First-principles data

Boltzmann equation in PET-MAD, on a structure that the potential relaxed and DFT didn't, with Pb's mass set to 72.6 gives the lead magnesium oxide PbMg2O4 (P4_122) (temperature: 300, mass of: Pb, mass: 72.6) an average lattice thermal conductivity at 300 K from the Boltzmann transport equation (machine-learned potential, mass of one element changed) of 13.76 W/mK, a largest eigenvalue of the κ_l tensor at 300 K (Peierls–Boltzmann equation, machine-learned force field, mass of one species rescaled) of 14.38 W/mK, a smallest eigenvalue of κ_lat (MLIP, phonon BTE, T = 300 K, one element's mass altered) of 13.45 W/mK, a κ_lat anisotropy (max/min) at 300 K from the phonon BTE using an ML potential, with mass substitution on one element of 1.07, an average isotopically pure lattice thermal conductivity at 300 K (BTE, machine-learning potential, atomic mass of one element changed) of 13.85 W/mK and a mean frequency-normalised phonon broadening at 300 K from Boltzmann transport using an ML force field with one element's atomic mass artificially changed of 1.02 %.